DFT results

BaSrGe (Pnma, no. 62) by DFT-r2SCAN => theoretical VBM–CBM gap 0.19 eV